First-principles data

CaYAu<sub>2</sub> [P4/mmm, tetragonal] was studied in r²SCAN, where its resistivity times mean free path along worst axis equals 10.3 ×10⁻¹⁶ Ω m².
Pd<sub>9</sub>Pt<sub>2</sub>Zn [P4/mmm, tetragonal] was studied in r²SCAN, where its resistivity times mean free path along worst axis equals 11.8 ×10⁻¹⁶ Ω m² and its spin polarisation of current equals 15 %.
YAuZn<sub>2</sub> [Cmcm, orthorhombic] was studied in r²SCAN, where its resistivity times mean free path along worst axis equals 14.0 ×10⁻¹⁶ Ω m².
Within r²SCAN, Pt<sub>2</sub>GaBi [P2<sub>1</sub>/m, monoclinic] is found to have a resistivity times mean free path along worst axis of 19.5 ×10⁻¹⁶ Ω m².
AuSn<sub>3</sub> [I-42m, tetragonal] was studied in r²SCAN, where its resistivity times mean free path along worst axis equals 31.0 ×10⁻¹⁶ Ω m².
Hf<sub>2</sub>Pt<sub>3</sub>Cu [P4mm, tetragonal] was studied in r²SCAN, where its resistivity times mean free path along worst axis equals 25.0 ×10⁻¹⁶ Ω m².
HfZr9Al2 [P4/mmm] was studied in r²SCAN, where its resistivity times mean free path along worst axis equals 25.8 ×10⁻¹⁶ Ω m².
Within r²SCAN, Ta<sub>5</sub>Sb [Cmmm, orthorhombic] is found to have a resistivity times mean free path along worst axis of 19.6 ×10⁻¹⁶ Ω m².
Within r²SCAN, Ca4Au3 [R-3m] is found to have a resistivity times mean free path along worst axis of 19.9 ×10⁻¹⁶ Ω m².
Within r²SCAN, ScPd<sub>8</sub>Al<sub>2</sub> [Immm, orthorhombic] is found to have a resistivity times mean free path along worst axis of 19.7 ×10⁻¹⁶ Ω m².
Within r²SCAN, Y<sub>3</sub>PdPt<sub>2</sub> [Cmmm, orthorhombic] is found to have a resistivity times mean free path along worst axis of 11.7 ×10⁻¹⁶ Ω m².
Eu2O2Br [C2/m] was studied in r²SCAN, where its resistivity times mean free path along worst axis equals 240 ×10⁻¹⁶ Ω m² and its spin polarisation of current equals 100 %.
Within r²SCAN, Ti2WSi2 [P4/mbm] is found to have a resistivity times mean free path along worst axis of 25.4 ×10⁻¹⁶ Ω m².
Within r²SCAN, CoAgZn<sub>6</sub> [P4/mmm, tetragonal] is found to have a resistivity times mean free path along worst axis of 17.3 ×10⁻¹⁶ Ω m² and a spin polarisation of current of 70 %.
La<sub>3</sub>Ni<sub>2</sub>Ge<sub>7</sub> [Cmmm, orthorhombic] was studied in r²SCAN, where its resistivity times mean free path along worst axis equals 47.2 ×10⁻¹⁶ Ω m².
SrPt<sub>2</sub>CuGa [I-4m2, tetragonal] was studied in r²SCAN, where its resistivity times mean free path along worst axis equals 25.6 ×10⁻¹⁶ Ω m².
Rh4HfMgSc2 [No. 166] was studied in r²SCAN, where its resistivity times mean free path along worst axis equals 24.5 ×10⁻¹⁶ Ω m².
Mg6RhIn [R-3m] was studied in r²SCAN, where its resistivity times mean free path along worst axis equals 16.5 ×10⁻¹⁶ Ω m².
Within r²SCAN, Ba<sub>5</sub>PdAu<sub>4</sub> [P4/mmm, tetragonal] is found to have a resistivity times mean free path along worst axis of 18.0 ×10⁻¹⁶ Ω m².
Within r²SCAN, SrIr<sub>2</sub>GaGe [P4/nmm, tetragonal] is found to have a resistivity times mean free path along worst axis of 24.3 ×10⁻¹⁶ Ω m².
Co<sub>4</sub>Ni<sub>8</sub>Cu [C2/m, monoclinic] was studied in r²SCAN, where its resistivity times mean free path along worst axis equals 9.93 ×10⁻¹⁶ Ω m² and its spin polarisation of current equals 82 %.
Hf<sub>4</sub>Zr<sub>2</sub>In<sub>3</sub>N<sub>3</sub> [C2/c, monoclinic] was studied in r²SCAN, where its resistivity times mean free path along worst axis equals 20.4 ×10⁻¹⁶ Ω m².
Within r²SCAN, La<sub>6</sub>Y<sub>5</sub>Mg [Immm, orthorhombic] is found to have a resistivity times mean free path along worst axis of 30.8 ×10⁻¹⁶ Ω m².
Within r2SCAN+rVV10, BaCaZn [P4/nmm, tetragonal] is found to have a resistivity times mean free path along worst axis of 32.9 ×10⁻¹⁶ Ω m² and a spin polarisation of current of -6 %.